Computed values

- Br8CdFe2K in C2/m: r²SCAN+U+rVV10 Vzz(K) -1.49 ×10²¹ V/m², electric field gradient asymmetry η at the potassium nucleus 0.39, modulus of the potassium nuclear quadrupole coupling e²Qq/h 2.17 MHz, maximum potassium nuclear quadrupole resonance (NQR) frequency 1.11 MHz, Vzz(Cd) -1.88 ×10²¹ V/m², electric field gradient asymmetry η at the cadmium nucleus 0.03
- BBaO4Y in P2_1/m: r2SCAN Vzz(Ba) 13.9 ×10²¹ V/m², electric field gradient asymmetry η at the barium nucleus 0.74, modulus of the barium nuclear quadrupole coupling e²Qq/h 79.3 MHz, maximum barium nuclear quadrupole resonance (NQR) frequency 43.1 MHz, Vzz(Y) 8.11 ×10²¹ V/m², electric field gradient asymmetry η at the yttrium nucleus 0.72
- AuGaV4 in Cmmm: r2SCAN Vzz(Ga) -6.71 ×10²¹ V/m², electric field gradient asymmetry η at the gallium nucleus 0.23, modulus of the gallium nuclear quadrupole coupling e²Qq/h 27.7 MHz, maximum gallium nuclear quadrupole resonance (NQR) frequency 14.0 MHz
- Ba3Gd2IrO9 in P-3m1: r2SCAN Vzz(Gd) -0.42 ×10²¹ V/m², electric field gradient asymmetry η at the gadolinium nucleus 0.00, modulus of the gadolinium nuclear quadrupole coupling e²Qq/h 12.8 MHz, maximum gadolinium nuclear quadrupole resonance (NQR) frequency 6.42 MHz
- Y2MoTe3O12 in Pnma: r²SCAN+rVV10 Vzz(Y) 5.43 ×10²¹ V/m², electric field gradient asymmetry η at the yttrium nucleus 0.15, Vzz(Mo) -7.36 ×10²¹ V/m², electric field gradient asymmetry η at the molybdenum nucleus 0.73, modulus of the molybdenum nuclear quadrupole coupling e²Qq/h 3.92 MHz, maximum molybdenum nuclear quadrupole resonance (NQR) frequency 1.08 MHz
- Co2Ga2La7 in Cmmm: r2SCAN Vzz(Co) -5.84 ×10²¹ V/m², electric field gradient asymmetry η at the cobalt nucleus 0.56, modulus of the cobalt nuclear quadrupole coupling e²Qq/h 59.3 MHz, maximum cobalt nuclear quadrupole resonance (NQR) frequency 12.3 MHz, Vzz(Ga) 5.21 ×10²¹ V/m², electric field gradient asymmetry η at the gallium nucleus 0.83
- FeO6Sr2V in P4/mmm: r²SCAN+U Vzz(V) -8.51 ×10²¹ V/m², electric field gradient asymmetry η at the vanadium nucleus 0.00, modulus of the vanadium nuclear quadrupole coupling e²Qq/h 10.7 MHz, maximum vanadium nuclear quadrupole resonance (NQR) frequency 2.29 MHz
- LuS2Tl in P6_3/mmc: r²SCAN+rVV10 Vzz(S) 1.11 ×10²¹ V/m², electric field gradient asymmetry η at the sulfur nucleus 0.00, modulus of the sulfur nuclear quadrupole coupling e²Qq/h 1.87 MHz, maximum sulfur nuclear quadrupole resonance (NQR) frequency 0.934 MHz
- O4VZn2 in Imma: r²SCAN+U Vzz(V) 4.84 ×10²¹ V/m², electric field gradient asymmetry η at the vanadium nucleus 0.78, modulus of the vanadium nuclear quadrupole coupling e²Qq/h 6.08 MHz, maximum vanadium nuclear quadrupole resonance (NQR) frequency 1.22 MHz
- Al2Cu3NiZr2 in P3m1: r2SCAN Vzz(Ni) 1.56 ×10²¹ V/m², electric field gradient asymmetry η at the nickel nucleus 0.00, modulus of the nickel nuclear quadrupole coupling e²Qq/h 6.12 MHz, maximum nickel nuclear quadrupole resonance (NQR) frequency 3.06 MHz
- Ir2VSi in P4/mmm: r2SCAN Vzz(V) 3.58 ×10²¹ V/m², electric field gradient asymmetry η at the vanadium nucleus 0.24, modulus of the vanadium nuclear quadrupole coupling e²Qq/h 4.50 MHz, maximum vanadium nuclear quadrupole resonance (NQR) frequency 0.959 MHz
- NaPb2MnBr8 in P2/m: r²SCAN+U+rVV10 Vzz(Na) 0.32 ×10²¹ V/m², electric field gradient asymmetry η at the sodium nucleus 0.59, modulus of the sodium nuclear quadrupole coupling e²Qq/h 0.810 MHz, maximum sodium nuclear quadrupole resonance (NQR) frequency 0.428 MHz, Vzz(Pb) 2.34 ×10²¹ V/m², electric field gradient asymmetry η at the lead nucleus 0.96